First-principles data

formula & symmetry & functional & unit cell volume [Å³] & number of atoms in the cell \\
\hline
orthorhombic MoTaAsP & Imm2 & DFT-PBEsol & 124.9 & 8 \\